compound; space group; theory; largest clamped Pockels coefficient r [pm/V]; largest clamped n³r over the permittivity along the field [pm/V]; clamped n³r in the best direction [pm/V]
sodium yttrium tungsten oxide NaYW2O8; I-4; at 0 K, r2SCAN; 1.66; 1.10; 12.1